DFT (r2SCAN) run on Sn6MgBa (space group P4/mmm) finished: formation energy = -0.17 eV/atom
DFT (r2SCAN) run on RbCO2N5 (space group Cc) finished: electrons per atom (filled shells, N 2p) = 3.0, band centre from the valence band top (filled shells, N 2p) = -3.26 eV
DFT (r2SCAN) run on LaCa4Sr (space group P4/mmm) finished: formation energy = 0.04 eV/atom
DFT (r2SCAN) run on IrNi2MgB (space group P4/mmm) finished: mean interband ε2 from 800 to 2500 nm = 44